Calculated properties

plutonium sesquicarbide (Pu₂C₃) in I4̄3d; r2SCAN meta-GGA; ε2^inter(3 eV): 8.1; ε2^inter(5 eV): 7.9
CuTiSn₂S₅ in Cmc2₁, (001) surface plane, S-terminated, with Cu, S and Ti beneath; r2SCAN+rVV10; work function: 5.63 eV
Sc₄La₃BiO₁₂ in P1, (001) biaxial strain, ε = +2%; CAM-B3LYP; computed VBM–CBM gap: 7.67 eV
NaBaBSe₃ in C2/m; r2SCAN+rVV10; E above hull: 0.0 meV per atom; cohesive energy of the solid: 4.22 eV per atom; density: 4.37 g/cm3
niobium tetrachloride (NbCl₄) in C2/m; r2SCAN with spin–orbit coupling (remark: The undoped crystal's own electrons and holes change the coefficient by 10 μV/K or more up to 10¹⁹ per cm³ at 900 K, and the second set's often at heavier doping and lower temperature too. Those values, of which some even have their sign reversed, hang on the gap, and on giving electrons and holes the same relaxation time. r2SCAN usually makes a gap too narrow. HSE06 gives these bands a gap of 2.02 eV; The holes are so heavy that they may hop rather than move in bands, which the calculation assumes); ratio of electrical conductivity to relaxation time at 900 K without doping: 0.0048 ×10¹⁸ per Ω m s
Ag₂PdO₂ in Immm, Ag–Pd antisite pair, charge: 0; r2SCAN meta-GGA; antisite pair formation energy (nearby sites): 1.31 eV
Fe₅Ge in P3̄m1; DFT (PBEsol); ρa(300 K): 26 μΩ·cm; c-axis resistivity at 300 K: 24 μΩ·cm
ZrSnS3 in Pnma, interstitial H, in the growth that favours it most; r2SCAN+rVV10 with HSE06 band edges; defect formation energy E^f for a mid-gap Fermi level: 1.05 eV